{"compound": "Mn4Pt2CuAg", "space_group": "C222", "method": "BEEF-vdW", "magnetic moment [μB per formula unit]": 0.15}
{"compound": "delafossite CuScO2", "space_group": "R-3m", "method": "HSE", "remark": "doubtful: the cell isn't fully relaxed; other calculations of this phase find no net moment", "total magnetic moment per formula unit [μB]": 0.76}
{"compound": "Co3RuGeSi3", "space_group": "R3", "method": "GGA-PBEsol", "remark": "another spin order may be lower", "total magnetic moment per formula unit [μB]": 0.90}
{"compound": "Ca2Au9Zn3", "space_group": "C2/c", "method": "r²SCAN", "net moment [μB/formula unit]": 0.00}
{"compound": "Rb2CrAgH6", "space_group": "P-3m1", "method": "r²SCAN", "magnetic moment per formula unit [μB]": 0.00}
{"compound": "K3NbSe4", "space_group": "I-43m", "method": "r²SCAN", "magnetic moment per formula unit [μB]": 0.00}
{"compound": "CrOF", "space_group": "Pmn21", "method": "r2SCAN+rVV10", "total magnetic moment per formula unit [μB]": 0.00}
{"compound": "Bi2GeSe4", "space_group": "R-3m", "method": "r2SCAN+rVV10", "net magnetic moment [μB per formula unit]": 0.00}
{"compound": "Ga7AlBi8", "space_group": "F-43m", "method": "r²SCAN", "net moment per formula unit [μB]": 0.00}
{"compound": "K3WO5", "space_group": "Cmc21", "method": "r2SCAN+U", "remark": "the magnetic order is undecided", "net magnetic moment [μB/formula unit]": 1.00}
{"compound": "alpha-Ti2Se", "method": "r²SCAN", "net magnetic moment [μB per formula unit]": 0.00}
{"compound": "normal spinel ZnV2O4", "method": "r²SCAN", "remark": "the magnetic order is undecided", "magnetic moment [μB/formula unit]": 0.00}
{"compound": "NaV4O5", "space_group": "P1", "method": "r2SCAN+U", "total magnetic moment per formula unit [μB]": 0.00}
{"compound": "LaPt4B4", "space_group": "P4_2/n", "method": "r²SCAN", "magnetic moment [μB per formula unit]": 0.00}
{"compound": "Co2Ir2Ni", "space_group": "Cm", "method": "r2SCAN+rVV10", "remark": "another spin order may be lower", "total magnetic moment [μB per formula unit]": 5.59}
{"compound": "MgZnTeSe", "space_group": "R3m", "method": "HSE06+D3", "total spin moment [μB per formula unit]": 0.00}
{"compound": "Sc2OsPt", "space_group": "Fm-3m", "method": "r²SCAN", "total magnetic moment [μB/formula unit]": 0.00}
{"compound": "AgV2O5", "space_group": "P-1", "method": "r2SCAN+U", "remark": "the magnetic order is undecided", "magnetic moment [μB/formula unit]": 1.00}
{"compound": "FePt4Ni4", "space_group": "I4/mmm", "method": "GGA-PBEsol", "total spin moment per formula unit [μB]": 6.86}
{"compound": "FeCuC", "space_group": "P3m1", "method": "r²SCAN", "net moment [μB/formula unit]": 0.00}
{"compound": "Rb5RhSeO2", "space_group": "P4/mmm", "method": "r²SCAN", "remark": "another spin order may be lower", "magnetic moment [μB/formula unit]": 2.00}
{"compound": "LiAgBaF6", "space_group": "P312", "method": "r²SCAN", "total magnetic moment [μB per formula unit]": 0.00}
{"compound": "La2CuGe6", "space_group": "Amm2", "method": "r²SCAN", "total magnetic moment per formula unit [μB]": 0.00}
{"compound": "Sn2O", "space_group": "P42/mcm", "method": "r2SCAN+rVV10", "net magnetic moment [μB per formula unit]": 0.00}